First-principles data

Crystal & Symmetry & Case & Functional & Remark & Surface electron affinity χ [eV] \\
\hline
Rb$_5$H$_3$Cl$_2$ (010) & C2/m & 8.7 Å thick layer & HSE12s & doubtful: the cells may differ in a second way, such as a distortion that only some of them made, so their differences needn't come from the stated change & 0.73 \\
Ge2SiS4 & P21/c & (010) surface, ending in S over 2 S, from the bulk band edges & r2SCAN+rVV10 & - & 3.67 \\
Cs$_2$Na$_3$TlO$_4$ (001) & P2$_1$/c & Na-terminated, with Na and O beneath, from the bulk band edges & r²SCAN & - & 1.30 \\
SnWMoS$_6$ & Cm & free-standing 2D crystal, 1-layer-thick film & rVV10 & - & 5.67 \\
LaCO & C2/m & (11-1) surface, ending in O over C, from the bulk band edges & r²SCAN & - & 2.30 \\
FrPbBi (100) & Imm2 & 10.3 Å thick layer & HSE12 & - & 2.47 \\
NdPS & Pnma & (101) surface, ending in Nd over Nd and S, from the bulk band edges & r²SCAN & 4f levels left out & 3.46 \\
LiSb$_3$O$_4$Cl$_2$ (110) & Amm2 & 3.7 Å thick layer & HSE06 & - & 2.21 \\
Tl$_2$HgGeTe$_4$ (100) & I$\bar{4}$2m & 4.2 Å thick layer & HISS & - & 4.33 \\
Ca$_3$Fe$_2$O$_5$Cl$_2$ (103) & I4/mmm & terminated by half a plane of Ca, with Cl beneath, from the bulk band edges & HSE06 & - & 2.28 \\
2H-WTe$_2$ & P6$_3$/mmc & free-standing 2D crystal, 1-layer-thick film & PBE0@PBE & - & 3.01 \\
LuTaO4 & I41/a & (112) surface, ending in O over 2 O, from the bulk band edges & r²SCAN & - & 3.08 \\
Ag$_2$NiCr$_2$S$_6$ (100) & C2/m & S-terminated, with 2 S beneath, from the bulk band edges & HSE06 & - & 5.23 \\
Cs2Ni3S4 & Fmmm & (110) surface, 5.0 Å film & HISS & doubtful: the cells may differ in a second way, such as a distortion that only some of them made, so their differences needn't come from the stated change & 2.76 \\
La6NiGe2S14 & P3 & (10-10) surface, ending in S over S and La, from the bulk band edges & r²SCAN & - & 4.23 \\
SrPO3F & P21/c & (102) surface, ending in F (out of SrPO2F) over SrPO2 (out of SrPO2F) and O, from the bulk band edges & r²SCAN & - & 0.94 \\